Simulation summary

B1 Ge1 Li1 O4 in I-4, #82, substitutional N on the O site / DFT-HSE06 / (2+/3+) level relative to the valence band maximum 0.34 eV / (2+/3+) level's depth below the conduction band minimum 6.44 eV / (+/2+) level relative to the valence band maximum 0.83 eV / (+/2+) level's depth below the conduction band minimum 5.96 eV / (0/+) level relative to the valence band maximum 1.54 eV / (0/+) level's depth below the conduction band minimum 5.24 eV
monoclinic ZrO2, substitutional Ca on the Zr site adjacent to substitutional Mg on the Zr site / DFT-r2SCAN (remark: the host may rearrange around Ca_Zr–Mg_Zr(-2)) / (4-/2-) level relative to the valence band maximum 1.21 eV
RbNa2BO3 in Pmmn, Rb vacancy / DD-RSH-CAM (remark: further charges may be stable) / (-/0) level relative to the valence band maximum 2.26 eV / (-/0) level's depth below the conduction band minimum 5.35 eV
Ga1 N1, substitutional Ca on the Ga site adjacent to substitutional Cd on the Ga site / DFT-r2SCAN / (0/+) level relative to the valence band maximum -0.17 eV / (-/0) level relative to the valence band maximum 0.17 eV / (2-/-) level relative to the valence band maximum 0.91 eV
CuPt-ordered InGaP2 in R3m, Cr on Ga's site / DFT-HSE06 / (-/0) level relative to the valence band maximum 0.67 eV / (-/0) level's depth below the conduction band minimum 0.82 eV
pyrochlore Y2Ge2O7 in Fd-3m, #227, interstitial Ge / DD-RSH-CAM (remark: further charges may be stable) / (2+/4+) level relative to the valence band maximum 3.98 eV / (2+/4+) level's depth below the conduction band minimum 2.58 eV / (0/2+) level relative to the valence band maximum 5.06 eV / (0/2+) level's depth below the conduction band minimum 1.50 eV
ferroelectric orthorhombic HfO2, substitutional Sr on the Hf site adjacent to substitutional Zr on the Hf site / DFT-r2SCAN / (2-/0) level relative to the valence band maximum 0.37 eV
Ba3 O9 W2 in R-3c, #167, substitutional vanadium on the W site / DD-RSH-CAM (remark: further charges may be stable) / (0/+) level relative to the valence band maximum 2.23 eV / (0/+) level's depth below the conduction band minimum 4.23 eV / (-/0) level relative to the valence band maximum 2.41 eV / (-/0) level's depth below the conduction band minimum 4.05 eV / (2-/-) level relative to the valence band maximum 4.04 eV
Mg6 O8 Zr1 in Fm-3m, #225, H in an interstitial position / DD-RSH-CAM (remark: The perfect crystal gains by a distortion that a defect or a carrier set off in another calculation, so it is probably unstable at 0 K, and these numbers are for the undistorted form) / (-/+) level relative to the valence band maximum 6.43 eV / (-/+) level's depth below the conduction band minimum 1.70 eV
La2 O5 Si1 in C2/c, #15, substitutional Al on the Si site / DFT-HSE06 (remark: further charges may be stable) / (-/+) level relative to the valence band maximum 0.71 eV / (-/+) level's depth below the conduction band minimum 5.57 eV
P2 Sr2 Zn1 in Ibam, #72, substitutional La on the Sr site / r2SCAN+rVV10 with HSE06 band edges / (0/+) level relative to the valence band maximum 1.37 eV / (0/+) level's depth below the conduction band minimum 0.03 eV
Ga1 N4 P1 Zn2 in I-4, #82, substitutional O on the N site / r2SCAN with HSE06 band edges (remark: further charges may be stable) / (-/+) level relative to the valence band maximum 3.80 eV / (-/+) level's depth below the conduction band minimum 0.08 eV
Cs(NH3)NH2 in Pnma, N vacancy, site 4c at 0.49 0.25 0.74 / DFT-HSE06 (remark: further charges may be stable) / (0/+) level relative to the valence band maximum 3.81 eV / (0/+) level's depth below the conduction band minimum 0.12 eV
Ca3 P14 Si8 in P2_1/c, #14, substitutional N on the P site, crystallographic site 4e, x/a = 0.42, y/b = 0.68, z/c = 0.72 / r2SCAN with HSE06 band edges / (2-/0) level relative to the valence band maximum 1.49 eV / (2-/0) level's depth below the conduction band minimum 0.04 eV
H1 Li1 O3 P1 Tl1 in C2, #5, substitutional N on the O site, Wyckoff position 4c at (0.15, 0.56, 0.59) / DFT-HSE06 / (0/+) level relative to the valence band maximum 1.43 eV / (0/+) level's depth below the conduction band minimum 3.71 eV / (-/0) level relative to the valence band maximum 1.91 eV / (-/0) level's depth below the conduction band minimum 3.23 eV
N4 Zr3 in Pnma, #62, N monovacancy, Wyckoff position 4c at (0.01, 0.25, 0.77) / DFT-HSE06 (remark: further charges may be stable) / (2+/3+) level relative to the valence band maximum 1.18 eV / (2+/3+) level's depth below the conduction band minimum 0.80 eV / (+/2+) level relative to the valence band maximum 1.47 eV / (+/2+) level's depth below the conduction band minimum 0.51 eV
SmBO3 in P-1, N on O's site, site 2i at 0.38 0.83 0.8 / DFT-HSE06 (remark: 4f levels left out) / (0/+) level relative to the valence band maximum 0.88 eV / (0/+) level's depth below the conduction band minimum 6.08 eV / (-/0) level relative to the valence band maximum 2.35 eV / (-/0) level's depth below the conduction band minimum 4.62 eV
HfZrO4 in Pc, La on Zr's site, an ordered alloy / PBE0 (remark: the host may rearrange around La_Zr(+1); the host may rearrange around La_Zr(+2)) / (+/2+) level relative to the valence band maximum 0.84 eV
NaCl-type BaTe, H in an interstitial position / DFT-HSE06 / (-/+) level relative to the valence band maximum 1.29 eV / (-/+) level's depth below the conduction band minimum 1.01 eV
orthorhombic CaZrO3 in Pnma, #62, substitutional Nb on the Zr site / DD-RSH-CAM / (0/+) level relative to the valence band maximum 5.00 eV / (0/+) level's depth below the conduction band minimum 2.02 eV / (-/0) level relative to the valence band maximum 5.56 eV / (-/0) level's depth below the conduction band minimum 1.46 eV / (2-/-) level relative to the valence band maximum 6.29 eV / (2-/-) level's depth below the conduction band minimum 0.73 eV
As2 Ca1 Ga2 in P6_3/mmc, #194, substitutional Si on the As site / DFT-HSE06 / (-/0) level relative to the valence band maximum 0.00 eV / (-/0) level's depth below the conduction band minimum 0.48 eV
2H β-GaSe, H in an interstitial position / r2SCAN+rVV10 with HSE06 band edges / (-/+) level relative to the valence band maximum 0.78 eV / (-/+) level's depth below the conduction band minimum 1.10 eV
B3 O6 Y1 in Ibam, #72, substitutional Be on the B site, Wyckoff position 4b at (0.5, 0, 0.25) / DFT-HSE06 (remark: further charges may be stable) / (-/0) level relative to the valence band maximum 0.67 eV / (-/0) level's depth below the conduction band minimum 6.26 eV
Bi1 O7 Y3 in P-1, #2, substitutional Mg on the Y site, Wyckoff 2i, at 0.46 0.99 0.25 in direct coordinates / DD-RSH-CAM / (-/+) level relative to the valence band maximum 1.80 eV / (-/+) level's depth below the conduction band minimum 2.40 eV